## monoclinic N$_{6}$Ti$_{5}$Zr in C2/m, No. 12
PET-OMAD-S (machine-learned potential) results
unit cell volume (Z = 2): 233.8 Å³

## trigonal HfSiW in P3m1, No. 156
r²SCAN results
unit cell volume (3 atoms): 53.26 Å³

## tetragonal Ba$_{2}$Ca$_{2}$Sb$_{2}$Se in I4/mmm, No. 139
PBEsol results
unit cell volume (14 atoms): 501.7 Å³
volume per atom: 35.83 Å³

## tetragonal GaTi$_{2}$ in I4/mmm, No. 139
r²SCAN results
unit cell volume: 97.05 Å³
number of formula units Z: 2

## rhombohedral O$_{3}$Sc$_{2}$ in R-3, No. 148
PBE results
unit cell volume (hexagonal axes): 376.7 Å³
number of atoms in the cell: 30

## Ta2Mo3 in I4/mmm
PBEsol results
unit cell volume: 161.2 Å³
number of atoms in the cell: 10

## triclinic C$_{13}$H$_{15}$Cl$_{4}$N$_{3}$O$_{2}$Sn in P-1, No. 2
r2SCAN+rVV10 results
unit cell volume (76 atoms): 867.2 Å³
volume per atom: 11.41 Å³

## tetragonal C$_{5}$PbSi$_{4}$ in I-4m2, No. 119
r²SCAN results
unit cell volume (20 atoms): 233.2 Å³

## cubic Au$_{4}$LiSn in F-43m, No. 216
PET-OMat-S (machine-learned potential) results
unit cell volume: 486.3 Å³
number of atoms in the cell: 24
volume per atom: 20.26 Å³

## tetragonal AuLiO$_{4}$Sr$_{2}$ in P4/mmm, No. 123
SevenNet-l3i5 (machine-learned potential) results
unit cell volume (Z = 1): 115.7 Å³

## tetragonal InMgPt$_{2}$ in P4/mmm, No. 123
LDA results
unit cell volume: 63.21 Å³
number of formula units Z: 1
volume per atom: 15.80 Å³

## SnSi2 in Imm2
PBE results
unit cell volume (Z = 4): 301.4 Å³

## triclinic Bi$_{4}$P$_{6}$Se$_{18}$ in P-1, No. 2
r2SCAN+rVV10 results
unit cell volume (Z = 2): 1487 Å³
volume per atom: 26.56 Å³

## orthorhombic Cr$_{2}$MnO$_{8}$Sb in Imm2, No. 44
r2SCAN+U results
unit cell volume (24 atoms): 241.4 Å³

## tetragonal C$_{2}$NNbTi$_{2}$ in I4mm, No. 107
r²SCAN results
unit cell volume: 124.1 Å³
number of formula units Z: 2

## monoclinic Se$_{2}$Si in C2, No. 5
PBEsol results
unit cell volume: 737.0 Å³
number of formula units Z: 8